When Se on Zn's site in MgZn7Se8 [F-43m] (site 4b at 0.5 0.5 0.5, in the growth that favours it most) is calculated with r²SCAN with HSE06 band edges, the charge-state +2 formation energy (EF at the VB maximum) is 0.80 eV, the charge-state +1 formation energy (EF at the VB maximum) is 1.07 eV, the charge-state 0 formation energy (EF at the VB maximum) is 1.77 eV, the charge-state -1 formation energy (EF at the VB maximum) is 3.72 eV and the charge-state -2 formation energy (EF at the VB maximum) is 5.74 eV. We ran HSE06 + SOC on Pt2S3 [R-3m] and found that its undoped thermopower S at room temperature with relaxation time inversely proportional to the DOS is 2 μV K⁻¹, its undoped thermopower S at 600 K with relaxation time inversely proportional to the DOS is 4 μV K⁻¹ and its undoped thermopower S at 900 K with relaxation time inversely proportional to the DOS is 5 μV K⁻¹. When Sc3Co2Ge7 [Cmmm] is calculated with r2SCAN, the electric field gradient Vzz at Co is -0.98 ×10²¹ V/m², the EFG asymmetry (Co) is 0.58, the magnitude of the Co quadrupole coupling constant is 9.95 MHz and the highest Co NQR frequency is 2.06 MHz. We ran r2SCAN on CsRb3InHf2ZrSbO12 [P3m1] and found that its formation enthalpy is -2.6 eV/atom. When SrSbBiO6 [P312] is calculated with PBEsol, the computed bandgap energy is 1.7 eV. We ran RS-DDH on Ca2ZnTe3 [Immm] and found that its computed minimum direct band gap is 1.482 eV. We ran r²SCAN+rVV10 on CuS2 [Pa-3] and found that its electric field gradient Vzz at Cu is 0.35 ×10²¹ V/m², its EFG asymmetry (Cu) is 0.00, its magnitude of the Cu quadrupole coupling constant is 1.89 MHz, its highest Cu NQR frequency is 0.943 MHz, its electric field gradient Vzz at S is 17.7 ×10²¹ V/m² and its EFG asymmetry (S) is 0.00. When BaPdInSn2 [I4mm] is calculated with r2SCAN, the average Ba Bader charge is 1.25 e, the average Pd Bader charge is -0.89 e, the average In Bader charge is -0.09 e and the average Sn Bader charge is -0.13 e. When CuAuO2 [P63/mmc] is calculated with r2SCAN, the magnitude of the spin contribution to the copper magnetic moment in the presence of SOC is 0.90 Bohr magnetons, the magnitude of the spin contribution to the oxygen magnetic moment in the presence of SOC is 0.36 Bohr magnetons and the total spin mag. moment incl. SO coupling is 1.68 μB per formula unit. When holes in Ag2CrO4 [Fd-3m] is calculated with HSE06 + SOC, the maximum power factor per unit relaxation time (PF/τ) at room temperature is 14 ×10¹⁰ W/(m K² s), the maximum power factor per unit relaxation time (PF/τ) at 600 K is 34 ×10¹⁰ W/(m K² s) and the maximum power factor per unit relaxation time (PF/τ) at 900 K is 46 ×10¹⁰ W/(m K² s). We ran r²SCAN+U on CoGa(BO3)2 [R-3] (at 600 K) and found that its median mean free path of heat-carrying phonons is 34 nm, its v_median of heat-carrying phonons is 4.9 km/s and its median τph (heat carriers) is 6.0 ps. When Ca3Sn2O7 [Cmc21] is calculated with r2SCAN, the formation enthalpy is -2.6 eV/atom. When Ba4LaPd3O12 [C2/m] is calculated with r2SCAN, the magnetic polarization J is 0.038 T and the spin polarization of the density of states at the Fermi level is -79 %. When RuPd4Pt5 [P4/mmm] is calculated with r2SCAN, the bulk modulus B0 is 235 GPa. We ran r2SCAN on Cu5AlSi [Cmcm] and found that its R(450 nm) is 60 %, its R(550 nm) is 59 %, its R(633 nm) is 66 % and its R(650 nm) is 66 %. We ran r2SCAN on Ta6FeSn2 [P-62m] and found that its highest spin moment in any atom-centred sphere is 0.69 Bohr magnetons. We ran isotropic Eliashberg theory in r²SCAN on Ra7BaPd2Te2 [P-3m1] and found that its r2SCAN-based critical temperature within the isotropic Migdal–Eliashberg formalism is 0.0 K. We ran GW (G0W0@r²SCAN) on Y5Ir2O12 [C2/m] and found that its Z_VBM is 0.68 and its Z(CBM) is 0.68. We ran r2SCAN on AuSbAs [P213] (at 2 GPa) and found that its cell volume per atom is 22 A^3/atom. We ran r²SCAN, static, by perturbation theory on BONH2 [P212121] and found that its static Kurtz–Perry effective NLO coefficient dKP is 1.08 pm/V and its static SHG d_max (parallel polarizations) is 1.48 pm/V. We ran r2SCAN on W2Co5Rh [Amm2] and found that its W 5d partial density of states at the Fermi level per eV per W atom is 0.33, its Co 3d partial density of states at the Fermi level per eV per Co atom is 0.61 and its Rh 4d partial density of states at the Fermi level per eV per Rh atom is 0.39. We ran r2SCAN on Ba2Pt2Sn [C2/c] and found that its Sn 5p PDOS per atom integrated over occupied states is 3.3 and its occupied Sn 5p band centre relative to EF is -2.61 eV. We ran r²SCAN+rVV10 on Ba3Au4Bi4 [Immm] and found that its Ba 5d partial density of states at the Fermi level per eV per Ba atom is 0.28, its Au 5d partial density of states at the Fermi level per eV per Au atom is 0.046, its Bi 6s partial density of states at the Fermi level per eV per Bi atom is 0.013 and its Bi 6p partial density of states at the Fermi level per eV per Bi atom is 0.22. We ran PBEsol + SOC on CsCl-type CaHg and found that its phonon energy ħω below which 50% of the resistivity ρ(77 K) arises is 5.7 meV. When CuAu2GeTe4 [I-4] is calculated with r²SCAN+rVV10, the C11 is 76.2 GPa, the C12 is 55.9 GPa, the C13 is 54.9 GPa, the C33 is 71.0 GPa, the C44 is 23.1 GPa and the C66 is 24.8 GPa. When Ag14Mg2Te9 [P-1] is calculated with r²SCAN+rVV10, the minimum silver–tellurium bond distance d_min is 2.77 Å, the minimum magnesium–tellurium bond distance d_min is 2.80 Å and the first-neighbor distance r(Ag–Ag) is 2.84 Å. When Zr3Ni4Si4 [Immm] is calculated with r2SCAN, the cell volume per atom is 14 A^3/atom. We ran r2SCAN on Sc2Zr3In3 [Pmmm] and found that its Sc 3d PDOS per atom integrated over occupied states is 1.8, its occupied Sc 3d band centre relative to EF is -1.35 eV, its Zr 4d PDOS per atom integrated over occupied states is 3.2, its occupied Zr 4d band centre relative to EF is -1.35 eV, its In 5s PDOS per atom integrated over occupied states is 1.1 and its occupied In 5s band centre relative to EF is -6.06 eV. We ran r2SCAN on AgHgF4 [I4/mcm] (at 300 K) and found that its ω at 50% κph accumulation is 39 1/cm and its ω at 90% κph accumulation is 203 1/cm. We ran r2SCAN on InAlB2N4 [Pm] and found that its cell volume per atom is 9 A^3/atom. We ran r2SCAN on pyrite-type RhO2 and found that its slope of ln(magnetic moment) vs. ln(volume) is 2.01 and its bulk modulus −V(∂P/∂V) is 283 GPa. We ran r2SCAN on HfZr3Sb4 [R3] and found that its bulk modulus B0 is 112 GPa.